DFT results

crystal, theory, energy of the most favorable exchange with the second layer [eV], O + H barrier height [eV], activation barrier for OH + H [eV], log10 of the surface cleaning time in seconds
"Os/Ru(0001) at −0.4% strain, 105 °C, 5 Pa", VASP (RPBE), -0.20, 1.52, 0.91, 9.89